Simulation summary

Q: What does DFT (LDA) give for MgCu2Sn (Fm-3m)?
A: The lowest ω_opt(Γ) (< 0 if imaginary) is 96.99 cm^-1.

Q: What does hybrid DFT (HSE06) give for Hf3NbCN3 (Pmmm)?
A: The lowest ω_opt(Γ) (< 0 if imaginary) is 99.13 cm^-1.

Q: What does PET-MAD-S 1.6 (machine-learned potential) give for InRhF6 (R-3)?
A: The lowest ω_opt(Γ) (< 0 if imaginary) is 148.4 cm^-1.

Task: estimate the DFT-PBEsol result for Ta2Mo2GeSi (P4mm).
Answer: lowest ω_opt(Γ) (< 0 if imaginary) 86.79 cm^-1

Task: estimate the HISS result for ZrSnO4 (Cmmm) (pressure: 2 GPa).
Answer: lowest ω_opt(Γ) (< 0 if imaginary) 130.6 cm^-1

Q: What does DFT-PBEsol give for PdTl2F6 (Fm-3m) (-2.25% uniaxial strain along [110])?
A: The lowest ω_opt(Γ) (< 0 if imaginary) is 38.36 cm^-1, the one-third of the trace of the high-frequency dielectric tensor is 3.155 and the directionally averaged long-wavelength refractive index is 1.776.

Task: estimate the DFT (r2SCAN) result for NbAu2 (I4/mmm).
Answer: lowest ω_opt(Γ) (< 0 if imaginary) 128.4 cm^-1

Q: What does AM05 give for NaNbO3 (P4mm) (remark: doubtful)?
A: The lowest ω_opt(Γ) (< 0 if imaginary) is -56.02 cm^-1.

Q: What does PET-OMat-S (machine-learned potential) give for Hf3TaO (Pm-3m)?
A: The lowest ω_opt(Γ) (< 0 if imaginary) is 111.2 cm^-1.

Task: estimate the DFT-PBEsol result for Bi12SnO20 (I23) (ε_[111] = -1.2%, uniaxial).
Answer: lowest ω_opt(Γ) (< 0 if imaginary) 47.02 cm^-1

Task: estimate the DFT (r2SCAN) result for NbMoPd (P4/nmm) (ε_biax = -2% in the (001) plane).
Answer: lowest ω_opt(Γ) (< 0 if imaginary) 106.2 cm^-1

Q: What does PBEsol+D3 give for gamma-H4NBr (P4/nmm) (-0.75% uniaxial strain along [100])?
A: The lowest ω_opt(Γ) (< 0 if imaginary) is 80.23 cm^-1.

Q: What does DFT (r2SCAN) give for LaLuAg2Cu2Zn6 (Imm2)?
A: The lowest ω_opt(Γ) (< 0 if imaginary) is 53.16 cm^-1.

Task: estimate the hybrid DFT (HSE06) result for alpha-Hf.
Answer: lowest ω_opt(Γ) (< 0 if imaginary) 57.33 cm^-1

Q: What does N12 give for MgRu2Ge2 (I4/mmm)?
A: The lowest ω_opt(Γ) (< 0 if imaginary) is 132.9 cm^-1.

Task: estimate the MACE-MPA-0 (machine-learned potential) result for Li5CuO4 (C2/m) (-1% biaxial strain in the (100) plane).
Answer: lowest ω_opt(Γ) (< 0 if imaginary) 242.3 cm^-1

Task: estimate the hybrid DFT (HSE06) result for ceria (CeO2) (Fm-3m) (ε_biax = +1.5% in the (111) plane).
Answer: lowest ω_opt(Γ) (< 0 if imaginary) 255.3 cm^-1

Q: What does r²SCAN+rVV10 give for Ga2Se2Te (R-3m) (ε_biax = -0.5% in the (0001) plane)?
A: The lowest ω_opt(Γ) (< 0 if imaginary) is -42.31 cm^-1.

Task: estimate the PET-OMat-S (machine-learned potential) result for CuIn3P2S2 (P-4m2).
Answer: lowest ω_opt(Γ) (< 0 if imaginary) 54.24 cm^-1, directionally averaged lattice thermal conductivity κ_L at 300 K 8.207 W/mK, κ_L (⊥ c, 300 K) 8.823 W/mK, lattice thermal conductivity parallel to c (300 K) 6.974 W/mK and mean κ_lat of the monoisotopic crystal at T = 300 K 8.235 W/mK

Q: What does DFT-PBEsol give for Ga2Al3As5 (R3m) (at 4 GPa)?
A: The lowest ω_opt(Γ) (< 0 if imaginary) is 45.02 cm^-1, the one-third of the trace of the high-frequency dielectric tensor is 10.58 and the directionally averaged long-wavelength refractive index is 3.252.

Task: estimate the HISS result for rhombohedral Ba2BiSbO6.
Answer: lowest ω_opt(Γ) (< 0 if imaginary) 20.50 cm^-1

Task: estimate the hybrid DFT (HSE06) result for Ta2Pd (P4/nmm).
Answer: lowest ω_opt(Γ) (< 0 if imaginary) 82.75 cm^-1

Q: What does hybrid DFT (HSE06) give for Na2ZnSiS2Se2 (Fmm2)?
A: The lowest ω_opt(Γ) (< 0 if imaginary) is 67.79 cm^-1.

Q: What does DFT-PBEsol give for Zr6WPt (I4/mmm)?
A: The lowest ω_opt(Γ) (< 0 if imaginary) is 98.47 cm^-1.

Task: estimate the DFT-PBEsol result for SrAg6F8 (R-3) (ε_[1-100] = -1.5%, uniaxial).
Answer: lowest ω_opt(Γ) (< 0 if imaginary) 37.34 cm^-1

Q: What does DFT (r2SCAN) give for Ga3AlAs2Sb2 (P3m1) (-3% biaxial strain in the (11-20) plane, other dimensions held)?
A: The lowest ω_opt(Γ) (< 0 if imaginary) is 33.56 cm^-1.

Task: estimate the PET-MAD-S 1.6 (machine-learned potential) result for ZrW2N3 (R32).
Answer: lowest ω_opt(Γ) (< 0 if imaginary) 141.4 cm^-1

Task: estimate the hybrid DFT (HSE06) result for Y3AuAg2 (P-3m1).
Answer: lowest ω_opt(Γ) (< 0 if imaginary) 45.53 cm^-1

Q: What does DFT (r2SCAN) give for RbScS2O8 (P-3m1)?
A: The lowest ω_opt(Γ) (< 0 if imaginary) is -84.01 cm^-1, the one-third of the trace of the high-frequency dielectric tensor is 2.489, the directionally averaged long-wavelength refractive index is 1.578 and the optical birefringence (extraordinary minus ordinary) is -0.044.
Measurements on RbScS2O8 (phase not stated) find a refractive index of 1.553 (single crystal, at 589 nm, greatest principal value).

Q: What does DFT (r2SCAN) give for Mg4RhAg (P4/mmm) (pressure: 3 GPa)?
A: The lowest ω_opt(Γ) (< 0 if imaginary) is 73.98 cm^-1.

Task: estimate the DFT-PBEsol result for La2ZnPtO6 (R-3).
Answer: lowest ω_opt(Γ) (< 0 if imaginary) 40.85 cm^-1

Task: estimate the PET-OMAD-S (machine-learned potential) result for LuWN3 (P21/m).
Answer: lowest ω_opt(Γ) (< 0 if imaginary) 79.25 cm^-1